Calculated properties

HSE06 with spin–orbit coupling predicts that a GaAs1−xSbx (x = 0.5)/InxAl1−xAs (x = 0.1875) heterostructure on a (001) GaAs0.5Sb0.5 substrate has an Ec(second layer) - Ec(first layer) of 0.246 eV, an Ev(first layer) - Ev(second layer) of 0.762 eV, a theoretical band gap Eg of the first layer of 0.754 eV and a theoretical band gap Eg of the second layer of 1.761 eV.